Calculated properties

## BiSnBa3Cs in R3m, temperature: 600
PET-OMat, anharmonic (SCPH), on a structure that the potential relaxed and DFT didn't results
vibrational contribution to the free energy at 600 K by SCPH with a machine-learned force field (MLFF): -311.5 meV atom⁻¹
vibrational entropy at 600 K from SCPH with a machine-learning potential: 449.4 J/(mol K)
temperature above which the structure is dynamically stable by SCPH with a machine-learning interatomic potential: 0.0 K
anharmonicity score at 600 K for classical nuclei from SCPH with an ML potential: 0.41